DFT results

GGA-PBEsol gives a (100) slab of Ta2WMn (thickness ≈ 9 Å, indexed as {110} in the underlying cubic cell, Cu substituted for the outermost Mn) a ⟨dNN⟩ of 2.647 Å, a distance between the outermost atomic planes of 6.750 Å and a substituent–host nearest-neighbor distance in the film of 2.658 Å. r2SCAN with HSE06 band edges gives a S-on-P substitution (S_P) in orthorhombic Zn7P10 [Fdd2, No. 43] (Wyckoff position 16b at (0.08, 0.25, 0.21), most favourable chemical potential limit for the defect) (remark: further charges may be stable) a charge-state +1 formation energy (EF at the VB maximum) of -0.61 eV and a charge-state 0 formation energy (EF at the VB maximum) of 1.49 eV. r²SCAN gives Ta2MnB2 [P4/mbm] a ΔEf of -0.70 eV per atom. HSE predicts that rhombohedral CuInSn6 [R-3, No. 148] has a density of states within about 0.2 eV of the Fermi energy of 0.405 states/eV per atom. GGA-PBEsol predicts that rhombohedral Zr2PdN [R3m, No. 160] has a cell volume per atom of 15.3 Å³/atom. r²SCAN predicts that the (100) surface of RbNa2AuO2 [Pnnm] (11.2 Å film) has a surface IP of 3.46 eV. r²SCAN predicts that orthorhombic AgAu2Sn3 [Pnma, No. 62] has a cell volume per atom of 22.4 Å³/atom. GGA-PBEsol gives trigonal InGaAl6N8 [P3m1, No. 156] a lowest optical-branch frequency at the BZ center (negative for an imaginary mode) of 62.58 cm^-1. r²SCAN predicts that cubic ZrRuIrGa [F-43m, No. 216] has an average phonon frequency ⟨ω⟩ of 170 cm^-1, a Debye temperature from the mean lattice vibrational frequency of 326 K, a largest phonon DOS gap of 20 cm^-1, an E_ZPE of 31.6 meV/atom and a cV(298 K) of 0.207 J/(g K). r2SCAN+U predicts that orthorhombic Fe2GaO2(BO3) [Pbam, No. 55] has an elastic modulus c11 of 325 GPa, an elastic modulus c12 of 139 GPa, an elastic modulus c13 of 110 GPa, an elastic modulus c22 of 329 GPa, an elastic modulus c23 of 115 GPa and an elastic modulus c33 of 240 GPa. r²SCAN predicts that hexagonal La3AlVS7 [P63, No. 173] (at a temperature of 600 K) has an upper cut-off frequency enclosing 50% of the integrated spectral thermal conductivity κ(ω) of 38 cm^-1 and an upper cut-off frequency enclosing 90% of the integrated spectral thermal conductivity κ(ω) of 121 cm^-1. r²SCAN predicts that Ga substituting for Ge (site 3 of 7) in Sn7Ge7Si2 [P3m1] (1 in 21) has an energy of substitution of 0.07 eV. r²SCAN gives tetragonal AgGa5Se4S4 [P-42m, No. 111] a longitudinal e_max of 0.11 C/m2, a piezoelectric coefficient d33 maximized over crystal orientation of 2.2 pC/N, a max. shear d coefficient of 4.3 pC/N, a magnitude of the hydrostatic piezoelectric strain constant of 0.0 pC/N, a largest longitudinal piezoelectric voltage constant of 25.8 mV m/N and a maximum thickness-mode electromechanical coupling coefficient k_t² of 0.2 %. r²SCAN gives tetragonal Al2RuO6 [P-421m, No. 113] a ΔEf of -2.14 eV per atom. r²SCAN gives cubic Pd2AuSb [Fm-3m, No. 225] a dip position in the reflection spectrum of 700 nm and a R at the reflectance dip of 47 %. r2SCAN with HSE06 band edges predicts that a N-on-O substitution (N_O) in tetragonal Sr3GeO5 [P4/ncc, No. 130] (Wyckoff position 16g (0.16, 0.58, 0.4)) has a no. of unpaired e⁻ (charge +1) of 2, a no. of unpaired e⁻ (charge 0) of 1 and a no. of unpaired e⁻ (charge -1) of 0.00. r²SCAN gives tetragonal Ho5Ni2Sb [I4/mcm, No. 140] a bulk elastic modulus of 70 GPa. GGA-PBEsol gives a (001)-oriented surface of tetragonal NbSiAs [P4/nmm, No. 129] a surface energy of 1.15 J m⁻². r2SCAN+rVV10 shifted to the HSE06 gap gives C18H16N4O2S [P1] a long-wavelength refractive index of 1.82, a high-frequency dielectric constant of 3.30, a real refractive index (589 nm) of 1.87, a long-wavelength birefringence of 0.203, a birefringence value (Δn) at λ = 589 nm of 0.218 and a Vd of 21. r2SCAN with HSE06 band edges gives a Ho-on-Al substitution (Ho_Al) in orthorhombic AlF3 [Cmcm, No. 63] (Wyckoff 8d, x = 0.25, y = 0.25, z = 0, optimal growth conditions for forming this defect) a charge-state -1 formation energy (EF at the VB maximum) of 12.31 eV and a charge-state -2 formation energy (EF at the VB maximum) of 22.39 eV. r²SCAN predicts that trigonal Pa2AsON [P3m1, No. 156] has a total solar absorptance of an opaque surface of 61 %, a visible light transmittance of a 10 nm film of 33 %, a width of the hyperbolic region of 0.00 eV and a mean imaginary part of the interband dielectric function from 800 to 2500 nm of 18. r²SCAN gives trigonal NiCuAl3 [P-3m1, No. 164] a magnetization M of 0.00 Bohr magnetons per atom. HSE predicts that δ-Ga2O3 has a computed band-gap energy of 4.32 eV. When Ga2O3 (C2/m) is measured, the band gap is 4.9 eV (direct). GGA-PBEsol gives tetragonal Ni2B [I4/mcm, No. 140] a density of states within about 0.2 eV of the Fermi energy of 0.612 states/eV per atom. r²SCAN gives rhombohedral BaSr2(PO4)2 [R-3m, No. 166] a P–O nearest-neighbor distance of 1.54 Å, a Sr–O nearest-neighbor distance of 2.55 Å and a Ba–O nearest-neighbor distance of 2.69 Å. r2SCAN+U shifted to the HSE06 gap gives monoclinic Fe4OF7 [P21, No. 4] a long-wavelength refractive index of 1.70, a high-frequency dielectric constant of 2.89, a real refractive index (589 nm) of 1.77, a long-wavelength birefringence of 0.131, a birefringence value (Δn) at λ = 589 nm of 0.206 and an E_onset (direct absorption, α = 1/μm) of 2.41 eV. r2SCAN+rVV10 predicts that monoclinic LiZn8GaSe2S8 [Pm, No. 6] (without spin polarization) has a cell volume per atom of 20.0 Å³/atom. r2SCAN+D3 predicts that trigonal LiBe2NOF6 [P3121, No. 152] has a ΔEf of -2.60 eV per atom. r2SCAN with HSE06 band edges predicts that a Co-on-Li substitution (Co_Li) in beta-Li3BN2 (atomic position 4e: 0.24, 0.21, 0.31) has a no. of unpaired e⁻ (charge +2) of 4, a no. of unpaired e⁻ (charge +1) of 3, a no. of unpaired e⁻ (charge 0) of 2, a no. of unpaired e⁻ (charge -1) of 1 and a no. of unpaired e⁻ (charge -2) of 0.00. HSE predicts that a La-on-Sr substitution (La_Sr) in tetragonal ordered Ba0.8Sr0.2O [I4/m, No. 87] has an E(0/+) - E_VBM of 3.49 eV and a donor ionization energy (0/+) of 0.00 eV. RPA+ on r2SCAN's orbitals gives interstitial Co (Co_i) diffusion in tetragonal SrTiO3 (q=+2, unpaired electrons: 1) (remark: The search reached its limit of time before it had tried every likely hop, so a lower path is likelier than usual; If the spin changes on the way, to 3 unpaired electrons, the barrier in r2SCAN could be as low as 1.56 eV; If the spin changes on the way, to 3 unpaired electrons, the barrier in HSE06 could be as low as 1.48 eV; this method missed its lab check) an activation energy for 3D migration of 1.86 eV. r²SCAN predicts that orthorhombic La3Rh2Pd2Ge4 [Immm, No. 71] has a lanthanum 5d density of states at the Fermi energy per eV per lanthanum atom of 0.59, a lanthanum 4f density of states at the Fermi energy per eV per lanthanum atom of 0.093, a rhodium 4d density of states at the Fermi energy per eV per rhodium atom of 0.53, a palladium 4d density of states at the Fermi energy per eV per palladium atom of 0.34, a germanium 4s density of states at the Fermi energy per eV per germanium atom of 0.028 and a germanium 4p density of states at the Fermi energy per eV per germanium atom of 0.56.